crystal  space group  functional  interband ε_2 averaged over 800–2500 nm
antiperovskite Sc3InN  Pm-3m  r²SCAN  5.4
Ti2RuPd  P4/mmm  r²SCAN  27
Hf₂Rh₃Al  P-3m1  r²SCAN  37
YZr₄Zn₅  P4/mmm  r²SCAN  30
SrZn₂AlSn  I4mm  r²SCAN  24
Fe₃ZnAl₄  P4/mmm  r²SCAN  32
La₂B₃C₂  P2/m  r²SCAN  21
ScRh₂B₂  I4/mmm  r²SCAN  23
Hf₃Ni₇As₄  C2/m  r²SCAN  31
La₃PS₂  P-3m1  r²SCAN+rVV10  1.6
La₂Ru₃  Fdd2  r²SCAN  46
Ta₆W₅Ir  Immm  r²SCAN  44
Ba₂Sb₂Te  I4/mmm  r²SCAN+rVV10  6.0
Sr3Sn2Si2  Immm  r²SCAN  16
YAu₂Ga₂  I4/mmm  r²SCAN  24
Er₃Cu₄Si₄  Immm  r²SCAN  19